[SevenNet-0 (machine-learned potential)] CdPbO3 [R-3]: mean atomic volume = 15 Å³/atom
[LC-ωPBE] sphalerite-type cadmium(II) telluride, (111)-plane biaxial strain: -2%: calculated minimum direct energy gap = 6.028 eV; vs measured: unstrained CdTe (F-43m): band gap 1.45 eV (bulk)
[r²SCAN+rVV10, quasi-harmonic to first order] Al2GeTe [I-42d, No. 122]: r²SCAN linear thermal expansion coefficient α_c at 300 K = 4.9 ×10⁻⁶ K⁻¹
[r²SCAN+rVV10] Cl4CsNbO [C2, No. 5]: electron effective mass at 10° from the normal to the ab plane = 1.9 m0, electron effective mass along b = 5.5 m0, electron effective mass in a direction tilted 10 degrees from the a axis = 19 m0
[r²SCAN with HSE06 band edges] CrN3Sr2 [P-1, No. 2], N-site vacancy, most favourable growth environment for this defect, position 2i, (x, y, z) = (0.4, 0.84, 0.91): ΔH_f (E_F = E_VBM + E_g/2) = 0.61 eV
[r²SCAN] Sc3TaRu4 [Im-3m]: mean atomic volume = 16 Å³/atom
[r²SCAN] C2Fe14Ga3Tb2 [C2/m, No. 12]: mean atomic volume = 13 Å³/atom
[PBEsol] NaKInGaF6 [F-43m], +4.5% shear strain between [001] and [110]: lowest q = 0 optical phonon frequency ν_opt (minus sign if imaginary) = -32.55 1/cm
[r²SCAN+U] Cs2Co3CrF12 [R-3m]: mean atomic volume = 16 Å³/atom
[r²SCAN+U+rVV10] Cl8CrCsGe2 [P-3, No. 147]: average net Bader charge per Cs atom = 0.89 e, average net Bader charge per Cr atom = 1.65 e, average net Bader charge per Ge atom = 1.19 e, average net Bader charge per Cl atom = -0.62 e
[r²SCAN+U+rVV10] H7N2O5PV [P21, No. 4]: band gap pressure coefficient = 16.3 meV/GPa, calculated bandgap volume deformation potential α_V = -0.74 eV, calculated volume deformation potential of the minimum direct band gap = -0.60 eV, d(log moment)/d(log volume) = 0.05, bulk modulus B = 45.7 GPa
[r²SCAN + spin-orbit coupling] BaCo2P2 [I4/mmm, No. 139]: magnetocrystalline anisotropy constant = -0.30 MJ/m³, magnetic anisotropy energy (MAE) = -0.084 meV per magnetic atom, magnetic polarization J (spin only) = 0.13 T
[GFN1-xTB (tight binding)] Al2As3Ga2N [P-4m2, No. 115]: mean atomic volume = 20 Å³/atom
[r²SCAN] Co4TaTi3 [R-3m, No. 166]: density of states at the Fermi level with spin-orbit coupling = 0.70 per eV per atom, atomisation energy per atom including spin-orbit effects = 5.34 eV per atom
[r²SCAN+U shifted to the HSE06 gap] K3O4U [P2/c, No. 13]: absorption threshold for vertical transitions at α = 1 μm⁻¹ = 4.80 eV, calculated optical absorption onset relative to E_g = 1.09 eV, absorption threshold for vertical transitions at α = 10 μm⁻¹ = 5.39 eV, α_dir(589 nm) = 0.00 per μm, limiting efficiency of a 0.5-micrometre-thick solar cell based on the direct absorption spectrum = 0.0 %
[SOGGA] Ag4CoCu5 [P3m1, No. 156]: heat of formation = 0.2 eV per atom